Computed values

Within DFT-PBEsol, ScAlPAs in Pmn2_1 is found to have a volume of the unit cell (8 atoms) of 177.5 Å³.
Within LAK, SnGe in P3m1 is found to have a unit cell volume (6 atoms) of 186.2 Å³.
CdZn2HgSe4 in I-4 was studied in Stillinger-Weber (force field), where its cell volume V equals 403.5 Å³ and its number of formula units Z equals 2.
Hg3SeTe2 in I-4m2 was studied in PET-OMat-S+D3(BJ) (machine-learned potential), where its conventional cell volume equals 399.1 Å³ and its number of atoms in the cell equals 12.
Within WC, CaPt2GaPb in P4/nmm is found to have a unit cell volume of 208.1 Å³ and a number of formula units Z of 2.
Within DFT (r2SCAN), TaIr in Pmma is found to have a unit cell volume (Z = 6) of 190.2 Å³.
Nb2Co8NiGa in P3m1 was studied in SevenNet-0 (machine-learned potential), where its unit-cell volume (12 atoms) equals 147.8 Å³.
TiZrGe2As2 in P4mm was studied in OFR2, where its unit cell volume equals 104.9 Å³, its number of formula units Z equals 1 and its volume per atom equals 17.48 Å³.
δ-NbN was studied in DFT-PBEsol, where its volume of the conventional unit cell (Z = 4) equals 84.14 Å³.
LuRu2Ge2 in I4/mmm was studied in r2SCAN+rVV10, where its volume of the conventional unit cell equals 170.8 Å³ and its number of formula units Z equals 2.
Within DFT (r2SCAN), SrZn2 in Imma is found to have a cell volume V (Z = 4) of 279.8 Å³.
Pb3Bi(PO4)3 in Cc was studied in PBE+D3, where its unit cell volume (Z = 4) equals 1138 Å³.